Calculated properties

AlEuGaS4 (Ama2, No. 40) by r²SCAN → volume 23.2 Å³ per atom
Hf3Nb4Ag (P4/mmm) by r²SCAN → volume 19.4 Å³ per atom
MgTiB4 (Pmmm) by GGA-PBEsol → volume 8.8 Å³ per atom
rubidium hexafluorosilicate (Rb2SiF6) (Fm-3m, No. 225) by r²SCAN → volume 16.4 Å³ per atom